Calculated properties

Calculations on GdTcRhSi₂ (I4̄m2) with DFT-r2SCAN yield a main component Vzz of the EFG tensor at Gd of -17.3 ×10²¹ V/m², an EFG asymmetry parameter η at the Gd site of 0.00, a magnitude of the Gd quadrupole coupling constant of 530 MHz, a frequency of the uppermost Gd NQR line of 265 MHz, a main component Vzz of the EFG tensor at Tc of 6.65 ×10²¹ V/m² and an EFG asymmetry parameter η at the Tc site of 0.00. With SevenNet-l3i5 (machine-learned potential), we obtain for ZnBeSeTe (P3m1) a VRH shear modulus G of 21.67 GPa, a VRH Young's modulus of 57.05 GPa, a C11 of 80.18 GPa, a C12 of 41.20 GPa, a C13 of 30.42 GPa and a C33 of 102.8 GPa. With r²SCAN+rVV10 shifted to the HSE06 gap, we obtain for Bi2CuSbSe5 (Cmc21) a computed absorption onset relative to the band gap of 0.12 eV, a threshold energy for direct absorption of 10 per micrometer of 1.49 eV, a direct contribution to the absorption coefficient at 589 nm of 43 per μm and a limiting efficiency of a 0.5-micrometre-thick solar cell based on the direct absorption spectrum of 19.5 %. Calculations on the R3̄c Ba₃W₂O₉ (011̄2)/C2/c Al₂Ge₂O₇ (100) heterojunction with r²SCAN+rVV10 with HSE06 band edges yield a band offset VBM(Ba₃W₂O₉) − VBM(Al₂Ge₂O₇) of 0.20 eV and a band offset CBM(Ba₃W₂O₉) − CBM(Al₂Ge₂O₇) of -0.53 eV. With DFT-r2SCAN, we obtain for Rh₂ZnAl₈ (C2/m) an elastic constant C46 of 0.7 GPa. With r²SCAN shifted to the HSE06 gap, we obtain for K₂Ge(IO₃)₆ (R3̄) a threshold energy for direct absorption of 1 per micrometer of 4.70 eV, a computed absorption onset relative to the band gap of 0.17 eV, a threshold energy for direct absorption of 10 per micrometer of 4.84 eV, a direct contribution to the absorption coefficient at 589 nm of 0.00 per μm and a limiting efficiency of a 0.5-micrometre-thick solar cell based on the direct absorption spectrum of 0.0 %. Calculations on Zr₂FeIr (P4/mmm) with DFT-r2SCAN yield a Zr 4d electron count per atom (filled states) of 3.1, a barycentre of the filled part of the Zr 4d band referenced to the Fermi energy of -2.69 eV, a Fe 3d electron count per atom (filled states) of 6.9, a barycentre of the filled part of the Fe 3d band referenced to the Fermi energy of -1.77 eV, an Ir 5d electron count per atom (filled states) of 8.0 and a barycentre of the filled part of the Ir 5d band referenced to the Fermi energy of -3.44 eV. Calculations on sulfur-site fluorine in BaCu₂SnS₄ (P3₁21) (6c site (0.06, 0.56, 0.05), most favorable growth conditions for this defect) with r²SCAN with HSE06 band edges yield a formation energy at the VBM for charge state +1 of 0.88 eV, a formation energy at the VBM for charge state 0 of 2.08 eV and a formation energy at the VBM for charge state -1 of 2.64 eV. Calculations on Sc₄₆Ta₁₅Al₄₇ (Fm3̄m) with DFT-r2SCAN (remark: the magnetic order is undecided) yield a net magnetization of 0.0 μ_B/atom. Calculations on TiIrCu4 (F-43m) (+2.4% biaxial strain in the (001) plane, other dimensions held) with HISS yield a DOS near EF (about ±0.2 eV) of 0.647 states/eV per atom, a strain energy of 18.14 meV atom⁻¹ and an average in-plane stress (σxx + σyy)/2 (tensile > 0) of 9.084 GPa. Calculations on Cs₃Cu₈Se₆ (C2/m) with DFT-r2SCAN yield a ħω_p of 1.42 eV, a Fermi velocity vF (rms) of 2.29 ×10⁵ m/s, an interconnect figure of merit ρλ of 59.3 ×10⁻¹⁶ Ω m², an ωp,min of 0.39 eV, a ħω_p (max) of 2.04 eV and a ρ × λ (best axis) of 30.8 ×10⁻¹⁶ Ω m². With DFT-r2SCAN, we obtain for Pb₃Ti₂O₇ (I4/mmm) a computed band gap of 1.8 eV. With HSE12s, we obtain for Ni₅Al₃ (Cmmm) (ε_biax = +3% in the (010) plane) a minimum optical phonon frequency ω_min at the Γ point (imaginary modes negative) of 108.6 1/cm. Calculations on C28H26O2N8S16 (P-1) with HSE06+D3 yield a net magnetization of 0.0 μ_B/atom. With DFT (LDA), we obtain for nitrogen-site oxygen (site 3 of 3) in Ga₂NAs (Pm) (1 in every 6 substituted) a DOS near EF (about ±0.4 eV) of 0.147 states/eV per atom. With DFT-r2SCAN, we obtain for cubic In₂Ge₂O₇ an n-type DOS effective mass of 0.23 m_e, an effective density of states for electrons at T = 300 K of 2.7e+18 per cm³, an energy separation between the two lowest conduction bands of 3.25 eV, a hole effective mass mh* of 4.0 m_e, a hole density-of-states effective mass of 14 m_e and an effective density of states at the valence band edge at 300 K of 1.3e+21 per cm³. With DFT-r2SCAN, we obtain for Zn4B6O12S (I-43m) (at 300 K) an isotope-pure lattice thermal conductivity (LTC) of 28 W/(m·K), a volumetric specific heat at constant volume of 2.46 MJ/(m³ K), a heat-capacity-weighted mean anharmonic linewidth relative to frequency (%) of 0.93 and a third-order force as a percentage of the second-order force for classical thermal displacements of 12. With DFT-r2SCAN, we obtain for Sc2InN (Cmcm) a bulk modulus B of 107 GPa. With DFT-r2SCAN, we obtain for In₄GeS₃ (I4/mmm) (300 K) (remark: metallic, and in good metals electrons carry most of the heat; the lattice part leaves out scattering by electrons, so may be too high) a κ_lat of 1.8 W/(m·K), an isotope-pure lattice thermal conductivity (LTC) of 1.8 W/(m·K), a lattice thermal conductivity at a crystallite size of 100 nm of 1.4 W/(m·K), a thermal diffusivity due to phonons of 0.98 mm²/s, a volumetric specific heat at constant volume of 1.81 MJ/(m³ K) and a heat-capacity-weighted mean anharmonic linewidth relative to frequency (%) of 6.9. With r²SCAN+rVV10 and r²SCAN, we obtain for SnSe₂ (I4̄2d) a maximum longitudinal piezoelectric coefficient e33* of 0.07 C m⁻², a largest longitudinal piezoelectric charge coefficient of 3.1 pC/N, a highest shear-mode piezoelectric charge coefficient of 15.9 pC/N, a magnitude of the hydrostatic piezoelectric coefficient dh of 0.0 pC/N, a maximum longitudinal piezoelectric voltage coefficient of 30.9 mV m/N and a highest electromechanical coupling constant K² (thickness mode) of 0.1 %. With DFT-r2SCAN, we obtain for SrCo₄As₁₂ (Im3̄) a shear modulus μ of 77.4 GPa, a Young modulus of 189 GPa, a Poisson ratio (ν) of 0.22, a density of 7.01 g/cm³, a bulk modulus B of 114 GPa and a universal anisotropy factor AU of 0.10. Calculations on FePd₈Zn₂ (Immm) with DFT-r2SCAN yield a ρλ figure of merit along the worst transport axis of 16.7 ×10⁻¹⁶ Ω m² and a degree of spin polarization of the current of 22 %. Calculations on Sc3PdNi2 (P4/mmm) with DFT-PBEsol yield a C33 of 169.4 GPa, a C44 of 50.87 GPa, a Hill-averaged Poisson ratio of 0.338, a polycrystalline longitudinal elastic wave velocity vl of 5.379 km s⁻¹, a polycrystalline transverse sound velocity of 2.662 km s⁻¹ and a Debye temperature (elastic) of 353.4 K. Calculations on BiCuF₆ (R3̄) with r²SCAN shifted to the HSE06 gap yield a computed absorption onset relative to the band gap of 0.02 eV, a threshold energy for direct absorption of 10 per micrometer of 2.37 eV, a direct contribution to the absorption coefficient at 589 nm of 0.00 per μm and a limiting efficiency of a 0.5-micrometre-thick solar cell based on the direct absorption spectrum of 17.5 %.